Calculated properties

| Crystal | Symmetry | Theory | Calculated electronic band gap [eV] |
|---|---|---|---|
| Sr$_3$MgOs$_2$O$_9$ | P$\bar{3}$m1 | HSE06 hybrid DFT | 2.4 |
| Br4NaTe | Cccm, #66 | HSE06 hybrid DFT | 0.0 |
| Ti$_2$PtSi$_2$ | P4/mbm | HSE06 hybrid DFT | 0.0 |
| Bi2MgO4 | C2/m | r2SCAN meta-GGA | 2.6 |